Calculated properties

Within PBE, ZnS2O7 [P-1] is found to have a magnetic moment of 0.00 μB/atom.

Within PBEsol+D3, MgCdS2 [P-4m2] (+3% biaxial strain in the (001) plane) is found to have an energy relative to the unstrained cell of 5.207 meV/atom and a mean in-plane stress, positive in tension of 1.162 GPa.

monoclinic CuRhO(AsO₄) [C2/c] was studied in r²SCAN, where its lead of parallel spins over the best other order equals -8 meV per magnetic atom.

Within PBE, corundum-type indium oxide [R3̄c] (+3% uniaxial deformation along [0001], cell otherwise fixed) is found to have an electron effective mass of 0.14 m_e. Experiment gives unstrained In2O3 (Ia-3) an electron mass of 0.3 m_e (crystalline).

Within r²SCAN, orthorhombic In₂GeAs₂ [Imm2] is found to have a computed band gap of 0.00 eV.

A two-dimensional (2D) nanosheet of monoclinic YCl₃ (yttrium chloride) [C2/m] (2-layer-thick film) was studied in MACE-MPA-0+D3(BJ) (machine-learned potential), where its cleavage energy equals 0.15 J/m2.

antifluorite magnesium germanide was studied in PBEsol, where its lattice constant a equals 6.359 Å, its density equals 3.132 g/cm³, its mean distance to the nearest neighbour equals 2.753 Å and its mean distance from Mg to its 4 nearest neighbours equals 2.753 Å. When Mg2Ge (Fm-3m) is measured, a = 6.384 Å (antifluorite) and the density is 3.09 g/cm³ (cubic).

rhombohedral ZnPdO₃ [R3c] was studied in vdW-DF-cx, where its computed least direct gap equals 0.37 eV.